{"formula": "ZnAl₂SeS₃", "sg": "Cm, no. 8", "xc": "PET-OMat-S (machine-learned potential)", "energy of mixing from ZnAl2Se4 and ZnAl2S4 in the P-42m structure [meV/atom]": 4.700}